Ta3Mo2Rh (space group Cmmm); r2SCAN meta-GGA; volume-normalized absorption cross section of a small nanosphere in water (400–700 nm) 10 μm²/μm³; volume-normalized absorption cross section of a small nanosphere in water (700–1350 nm) 3.1 μm²/μm³
Ba1 Ga2 Ru1 Zn1 (space group P4/mmm, #123); r2SCAN meta-GGA; volume-normalized absorption cross section of a small nanosphere in water (400–700 nm) 9.6 μm²/μm³; volume-normalized absorption cross section of a small nanosphere in water (700–1350 nm) 2.4 μm²/μm³
Mg1 Sc1 Y1 (space group I4mm, #107); r2SCAN meta-GGA; volume-normalized absorption cross section of a small nanosphere in water (400–700 nm) 23 μm²/μm³; volume-normalized absorption cross section of a small nanosphere in water (700–1350 nm) 6.7 μm²/μm³
Ba1 Cu2 Zn3 (space group Cmcm, #63); r2SCAN meta-GGA; volume-normalized absorption cross section of a small nanosphere in water (400–700 nm) 24 μm²/μm³; volume-normalized absorption cross section of a small nanosphere in water (700–1350 nm) 4.3 μm²/μm³
BaAu5Ga2 (space group Immm); r2SCAN meta-GGA; volume-normalized absorption cross section of a small nanosphere in water (400–700 nm) 24 μm²/μm³; volume-normalized absorption cross section of a small nanosphere in water (700–1350 nm) 4.3 μm²/μm³
Au3 In1 Pd2 (space group Fddd, #70); r2SCAN meta-GGA; volume-normalized absorption cross section of a small nanosphere in water (400–700 nm) 26 μm²/μm³; volume-normalized absorption cross section of a small nanosphere in water (700–1350 nm) 4.6 μm²/μm³
Mg4 N8 Nb3 Ti1 (space group R-3m, #166); r2SCAN meta-GGA; volume-normalized absorption cross section of a small nanosphere in water (400–700 nm) 8.5 μm²/μm³; volume-normalized absorption cross section of a small nanosphere in water (700–1350 nm) 18 μm²/μm³
Ag7 Sr1 Zn5 (space group Imm2, #44); r2SCAN meta-GGA; volume-normalized absorption cross section of a small nanosphere in water (400–700 nm) 18 μm²/μm³; volume-normalized absorption cross section of a small nanosphere in water (700–1350 nm) 2.3 μm²/μm³